Simulation summary

Within r²SCAN, a (10-11)-oriented surface of Sn6Nb6Tb (P6/mmm, No. 191) is found to have a γ_surf of 1.59 J m⁻².

A (100)-oriented surface of As2TeSe2 (C2/m, No. 12) was studied in r2SCAN+rVV10, where its γ_surf equals 0.21 J m⁻².

A (001)-oriented surface of CuNa3O2 (P42/mnm, No. 136) was studied in r²SCAN, where its γ_surf equals 0.44 J m⁻².

The (001) surface of Ga (Cmce) (ending in Ga over Ga) was studied in r²SCAN, where its γ_surf equals 0.90 J m⁻². Experiment gives Ga (Cmce) a mean surface energy of 0.767 J/m² (283 to 293 K).

Within r²SCAN, a (102)-oriented surface of GaCu3Se4 (I-42m, No. 121) is found to have a γ_surf of 0.47 J m⁻².

Within LDA, a (001)-oriented surface of Pb2STe (C2/m, No. 12) (21.5 Å thick film) (remark: doubtful: it includes the strain energy of another functional's geometry) is found to have a γ_surf of 0.45 J m⁻².

Within vdW-DF2, a (100)-oriented surface of PdRuLaSi2 (I-4m2, No. 119) (8.2 Å thick film) (remark: doubtful: it includes the strain energy of another functional's geometry) is found to have a γ_surf of 1.19 J m⁻².

Within r²SCAN, a (01-15)-oriented surface of Sc2AgNaSe4 (R-3m, No. 166) is found to have a γ_surf of 0.40 J m⁻².

A (100)-oriented surface of VHf15O32 (Cm, No. 8) was studied in r²SCAN, where its γ_surf equals 1.26 J m⁻².

The (102) surface of Ga4SnSb2S (I-42m) was studied in r2SCAN+rVV10, where its γ_surf equals 0.67 J m⁻².

A (10-12)-oriented surface of IrScCaO6 (P-31c, No. 163) (outermost layer O, subsurface O, O and O) was studied in r²SCAN, where its γ_surf equals 0.83 J m⁻².

A (01-12)-oriented surface of W6BaBr3Cl11 (R3, No. 146) was studied in r²SCAN, where its γ_surf equals 0.12 J m⁻².

A (701)-oriented surface of NiCs2Te2 (Pnnm, No. 58) (treated as non-magnetic) was studied in r2SCAN+rVV10, where its γ_surf equals 0.33 J m⁻².

Within MACE-MPA-0 (machine-learned potential), a (11-20)-oriented surface of Mn2YSi (R3m, No. 160) (7.7 Å thick film) is found to have a γ_surf of 1.70 J m⁻².

A (310)-oriented surface of Sn2Zn2AsP3 (C2, No. 5) was studied in r²SCAN (remark: may be polar), where its γ_surf equals 0.88 J m⁻².

Within r²SCAN, a (120)-oriented surface of Ga3Zr2 (Fdd2, No. 43) is found to have a γ_surf of 1.65 J m⁻².

The (100) surface of Ge3Te2Se (Pnma) was studied in r2SCAN+rVV10, where its γ_surf equals 0.24 J m⁻².

A (100)-oriented surface of Al5Bi3O12 (Ia-3d, No. 230) was studied in r²SCAN (remark: may be polar), where its γ_surf equals 1.82 J m⁻².

The (102) surface of CdCrTe2 (I-42d) was studied in r²SCAN, where its γ_surf equals 0.32 J m⁻².

Within r²SCAN, a (001)-oriented surface of RhInS3 (I41/amd, No. 141) is found to have a γ_surf of 0.67 J m⁻².

Within r²SCAN, the (0001) surface of Ba2MgC6O6N6 (R-3) (ending in Ba over C3O3N3) is found to have a γ_surf of 0.39 J m⁻².

Within r²SCAN, a (20-1)-oriented surface of CoZr2As (P21/m, No. 11) is found to have a γ_surf of 1.64 J m⁻².

Within GGA-PBEsol, a (211)-oriented surface of Al2Fe6C (Fm-3m, No. 225) (remark: perhaps lowered by a distortion) is found to have a γ_surf of 2.59 J m⁻².

The (10-10) surface of HgTe (P3221) was studied in r2SCAN+rVV10, where its γ_surf equals 0.29 J m⁻².